DFT results

1. ilmenite-type MgSnO3 (#148): HSE06 with spin-orbit coupling where it matters, over all directions CBM effective mass 0.33 m0